Calculations on MgMnRh2C in P4/mmm with r2SCAN yield an electrons per atom (filled shells, Mn 3d) of 5.6, a band centre from the Fermi level (filled shells, Mn 3d) of -2.91 eV, an electrons per atom (filled shells, Rh 4d) of 8.2, a band centre from the Fermi level (filled shells, Rh 4d) of -3.04 eV, an electrons per atom (filled shells, C 2p) of 3.3 and a band centre from the Fermi level (filled shells, C 2p) of -5.63 eV.